We ran r2SCAN on Sc₃InAlN₅ (R3m) (biaxial ε∥ = -0.75%, (101̄0) plane) and found that its unit cell dimension c is 38.08 Å, its ρ_calc is 5.254 g/cc, its average nearest-neighbor distance ⟨dNN⟩ is 2.196 Å, its shortest In–neighbor distance in the first coordination shell is 2.278 Å, its longest In–neighbour distance in the first coordination sphere is 2.296 Å and its strain along the (101̄0) plane normal is 0.454 %.
We ran PBEsol on Fe₅PtPd₃Ni (P4mm) (biaxial ε∥ = -1%, (100) plane) and found that its unit cell dimension c is 18.07 Å, its ρ_calc is 11.23 g/cc, its average nearest-neighbor distance ⟨dNN⟩ is 2.574 Å, its shortest Pd–neighbor distance in the first coordination shell is 2.619 Å, its longest Pd–neighbour distance in the first coordination sphere is 2.662 Å and its strain along the (100) plane normal is 0.641 %.
When CdMgSTe (Pmm2) is calculated with r2SCAN, the unit cell dimension c is 6.063 Å, the ρ_calc is 4.266 g/cc, the average nearest-neighbor distance ⟨dNN⟩ is 2.588 Å, the shortest S–neighbor distance in the first coordination shell is 2.494 Å and the longest S–neighbour distance in the first coordination sphere is 2.600 Å.
When Nb2Co3Cu (R-3m) (-2% biaxial strain in the (10-10) plane) is calculated with r2SCAN, the unit cell dimension c is 11.23 Å, the ρ_calc is 9.538 g/cc, the average nearest-neighbor distance ⟨dNN⟩ is 2.447 Å, the shortest Nb–neighbor distance in the first coordination shell is 2.690 Å, the longest Nb–neighbour distance in the first coordination sphere is 2.929 Å and the strain along the (101̄0) plane normal is 1.647 %.
When Pd4Ag (R-3m) (+1% uniaxial strain along [11-20]) is calculated with r2SCAN, the unit cell dimension c is 34.35 Å, the ρ_calc is 11.49 g/cc, the average nearest-neighbor distance ⟨dNN⟩ is 2.772 Å, the shortest Pd–neighbor distance in the first coordination shell is 2.769 Å, the longest Pd–neighbour distance in the first coordination sphere is 2.840 Å and the strain averaged over the two transverse directions is -0.366 %.
We ran PBEsol on La₂Co (R3̄m) (remark: doubtful) and found that its unit cell dimension c is 17.45 Å.
When N (P6₃/mmc) (at a pressure of 1 GPa) is calculated with HSE06+D3 (remark: doubtful: two programs disagree under rev-vdW-DF2), the unit cell dimension c is 7.117 Å. As measured, N2 (hexagonal, P63/mmc) at ambient pressure has a = 4.03, c = 6.59 Å (39 K).
When RbAuC2 (P42/mmc) is calculated with HSE06 (remark: doubtful: two programs disagree under PBEsol), the unit cell dimension c is 8.381 Å.
When CaMnRhP2 (I-4m2) (+1% uniaxial strain along [100]) is calculated with r2SCAN, the unit cell dimension c is 9.825 Å, the ρ_calc is 5.577 g/cc, the average nearest-neighbor distance ⟨dNN⟩ is 2.443 Å, the shortest Mn–neighbor distance in the first coordination shell is 2.277 Å, the longest Mn–neighbour distance in the first coordination sphere is 2.296 Å and the strain averaged over the two transverse directions is -0.325 %.